Calculated properties

triclinic MgCu8Y3O16 in No. 1, element: Mg by r2SCAN+U, harmonic, at constant volume → r2SCAN+U harmonic constant-volume heat capacity at 298 K 535 J/(mol K)
LiCuO2 in I41/amd by r2SCAN+U+rVV10, harmonic, at constant volume → r2SCAN+U harmonic constant-volume heat capacity at 298 K 76.0 J/(mol K)
orthorhombic Ti3O4 in No. 62 by r2SCAN+U, harmonic, at constant volume → r2SCAN+U harmonic constant-volume heat capacity at 298 K 128.8 J/(mol K)
tetragonal MoGa2O6 in No. 136 by r2SCAN+U+rVV10, harmonic, at constant volume → r2SCAN+U harmonic constant-volume heat capacity at 298 K 165.6 J/(mol K)
cubic Ni3LiO4 in No. 221 by r2SCAN+U, harmonic, at constant volume → r2SCAN+U harmonic constant-volume heat capacity at 298 K 160.0 J/(mol K)
orthorhombic SnTiO4 in No. 51 by r2SCAN+U, harmonic, at constant volume → r2SCAN+U harmonic constant-volume heat capacity at 298 K 111.0 J/(mol K)
rhombohedral MoSrRa2O6 in No. 148 by r2SCAN+U, harmonic, at constant volume → r2SCAN+U harmonic constant-volume heat capacity at 298 K 209 J/(mol K)
cubic quadruple perovskite Mn7CdO12 by r2SCAN+U, harmonic, at constant volume → r2SCAN+U harmonic constant-volume heat capacity at 298 K 394 J/(mol K)